RuIn3 (P42/mnm, no. 136), biaxial ε∥ = -1%, (110) plane
functional: PBEsol
lowest Γ-point phonon frequency excluding acoustic modes (imaginary reported as negative): 49.14 1/cm

CsKSn2O3 (C2, no. 5)
functional: r2SCAN
lowest Γ-point phonon frequency excluding acoustic modes (imaginary reported as negative): 49.48 1/cm
ε∞ (isotropic average): 4.228
long-wavelength index of refraction (isotropic average): 2.056

BaCu2Ga5 (Immm, no. 71)
functional: PBEsol
lowest Γ-point phonon frequency excluding acoustic modes (imaginary reported as negative): 64.61 1/cm

stannite-type CCdTS, at 1.5 gigapascals
functional: PET-MAD-S 1.6 (machine-learned potential)
lowest Γ-point phonon frequency excluding acoustic modes (imaginary reported as negative): 59.43 1/cm

NaClF6 (R-3, no. 148)
functional: PBEsol
lowest Γ-point phonon frequency excluding acoustic modes (imaginary reported as negative): -49.80 1/cm
ε∞ (isotropic average): 2.559
long-wavelength index of refraction (isotropic average): 1.600
Δn (ne − no): 0.058

Ti3ZnB4 (Pmmm, no. 47)
functional: PET-OMAD-S (machine-learned potential)
lowest Γ-point phonon frequency excluding acoustic modes (imaginary reported as negative): 172.4 1/cm

In3Al2P2Sb3 (R3m, no. 160)
functional: r2SCAN
lowest Γ-point phonon frequency excluding acoustic modes (imaginary reported as negative): 28.03 1/cm

HfZrSnS6 (R3, no. 146)
functional: rVV10
lowest Γ-point phonon frequency excluding acoustic modes (imaginary reported as negative): 38.06 1/cm

VRh (Cmmm, no. 65), under uniaxial strain of +0.8% in the [001] direction
functional: HSE06
lowest Γ-point phonon frequency excluding acoustic modes (imaginary reported as negative): 154.3 1/cm

γ-TiCu (P4/nmm, no. 129), under +3% shear between [100] and [001]
functional: HISS
lowest Γ-point phonon frequency excluding acoustic modes (imaginary reported as negative): 182.6 1/cm

Ga4Al2BP7 (R3m, no. 160)
functional: PET-OMAD-S (machine-learned potential)
lowest Γ-point phonon frequency excluding acoustic modes (imaginary reported as negative): 45.34 1/cm
average κL at 300 K: 17.07 W/(m K)
phonon thermal conductivity perpendicular to the c-axis at 300 K: 17.88 W/(m K)
κL along the c axis at 300 K: 15.47 W/(m K)
average lattice thermal conductivity of the isotopically pure crystal at 300 K: 17.38 W/(m K)

zinc selenate (I41/a, no. 88)
functional: LDA
lowest Γ-point phonon frequency excluding acoustic modes (imaginary reported as negative): 68.80 1/cm

FrRbK2OI2 (I4mm, no. 107)
functional: r2SCAN
lowest Γ-point phonon frequency excluding acoustic modes (imaginary reported as negative): 30.83 1/cm
ε∞ (isotropic average): 2.893
long-wavelength index of refraction (isotropic average): 1.701

In4GaP3As2 (R3m), +1.5% uniaxial strain along [11-20]
functional: r2SCAN
lowest Γ-point phonon frequency excluding acoustic modes (imaginary reported as negative): 35.01 1/cm

SrAlSi2 (P-3m1, no. 164)
functional: SevenNet-l3i5 (machine-learned potential)
lowest Γ-point phonon frequency excluding acoustic modes (imaginary reported as negative): 60.47 1/cm

double perovskite cesium sodium indium chloride, in the unit cell of Cs2AgInCl6
functional: PBEsol+D4
lowest Γ-point phonon frequency excluding acoustic modes (imaginary reported as negative): 26.28 1/cm

NaCdIrH6 (F-43m, no. 216), at 7.5 gigapascals
functional: PET-OMat-S (machine-learned potential)
lowest Γ-point phonon frequency excluding acoustic modes (imaginary reported as negative): 89.04 1/cm

HgScAu2Si2 (P-6m2, no. 187), biaxial ε∥ = +1.5%, (0001) plane
functional: PET-OMAD-S (machine-learned potential)
lowest Γ-point phonon frequency excluding acoustic modes (imaginary reported as negative): 62.64 1/cm

Na2PtSe2 (Cmc21, no. 36), under uniaxial strain of -1.2% in the [010] direction
functional: PBEsol
lowest Γ-point phonon frequency excluding acoustic modes (imaginary reported as negative): 21.42 1/cm

Pb3Zn2Se5 (R3m, no. 160), +2% (0001) biaxial strain, out-of-plane dimension fixed
functional: r2SCAN+rVV10
lowest Γ-point phonon frequency excluding acoustic modes (imaginary reported as negative): 20.61 1/cm

K2AsF5 (I4mm, no. 107)
functional: PBEsol
lowest Γ-point phonon frequency excluding acoustic modes (imaginary reported as negative): 54.16 1/cm
ε∞ (isotropic average): 2.194
long-wavelength index of refraction (isotropic average): 1.481
Δn (ne − no): -0.060

LiTi2As3 (P-4m2, no. 115)
functional: PBEsol
lowest Γ-point phonon frequency excluding acoustic modes (imaginary reported as negative): 78.83 1/cm

TaAu5 (Cmmm)
functional: HSE06
lowest Γ-point phonon frequency excluding acoustic modes (imaginary reported as negative): 50.73 1/cm

InGa5TlSb7 (R3m, no. 160)
functional: PET-OMat-S+D3(BJ) (machine-learned potential)
lowest Γ-point phonon frequency excluding acoustic modes (imaginary reported as negative): 16.19 1/cm

NbVMo4 (Cmmm, no. 65)
functional: SevenNet-l3i5 (machine-learned potential)
lowest Γ-point phonon frequency excluding acoustic modes (imaginary reported as negative): 103.5 1/cm

InAl5AsSb5 (P3m1, no. 156), biaxial ε∥ = -1.5%, (11-20) plane
functional: PET-MAD-S 1.6 (machine-learned potential)
lowest Γ-point phonon frequency excluding acoustic modes (imaginary reported as negative): 28.65 1/cm

WIn2AsO8 (Cmmm, no. 65)
functional: HSE06
lowest Γ-point phonon frequency excluding acoustic modes (imaginary reported as negative): 36.03 1/cm

Ba2Ca3Ge (R-3m, no. 166)
functional: PET-MAD-S 1.6 (machine-learned potential)
lowest Γ-point phonon frequency excluding acoustic modes (imaginary reported as negative): 12.31 1/cm

TiIrRhIn (I-4m2, no. 119)
functional: PBEsol
lowest Γ-point phonon frequency excluding acoustic modes (imaginary reported as negative): 138.6 1/cm

SrIrCuZn (R3m, no. 160)
functional: HSE06
lowest Γ-point phonon frequency excluding acoustic modes (imaginary reported as negative): 65.82 1/cm

LaSbS2F2 (Pmn21, no. 31)
functional: PBEsol
lowest Γ-point phonon frequency excluding acoustic modes (imaginary reported as negative): -42.71 1/cm
ε∞ (isotropic average): 7.058
long-wavelength index of refraction (isotropic average): 2.657

PdTe5 (P2/m, no. 10)
functional: HSE06
lowest Γ-point phonon frequency excluding acoustic modes (imaginary reported as negative): 43.71 1/cm